[r2SCAN] Sc2Ni2Zn3 intermetallic (C2/m, no. 12): hyperbolic spectral bandwidth Δ(ħω) = 0.00 eV, mean interband ε″ (800–2500 nm) = 43
[r2SCAN+rVV10] BaSr2Pd2 (Cmc21): hyperbolic spectral bandwidth Δ(ħω) = 0.00 eV, mean interband ε″ (800–2500 nm) = 28
[r2SCAN] RhGa2Ge (Cmcm): hyperbolic spectral bandwidth Δ(ħω) = 0.06 eV, mean interband ε″ (800–2500 nm) = 35
[r2SCAN] CaNiGa3 intermetallic (I4mm, no. 107): hyperbolic spectral bandwidth Δ(ħω) = 0.00 eV, mean interband ε″ (800–2500 nm) = 33
[r2SCAN+rVV10] Sr2SnBi4 intermetallic (I4/mmm, no. 139): hyperbolic spectral bandwidth Δ(ħω) = 0.00 eV, mean interband ε″ (800–2500 nm) = 33
[r2SCAN+rVV10] Mg2In2Bi intermetallic (P-1, no. 2): hyperbolic spectral bandwidth Δ(ħω) = 0.00 eV, mean interband ε″ (800–2500 nm) = 58
[r2SCAN] Hf3Zr2Ni2 (C2/m): hyperbolic spectral bandwidth Δ(ħω) = 0.00 eV, mean interband ε″ (800–2500 nm) = 43
[r2SCAN] HfZr5Ti2 intermetallic (Immm, no. 71): hyperbolic spectral bandwidth Δ(ħω) = 0.00 eV, mean interband ε″ (800–2500 nm) = 52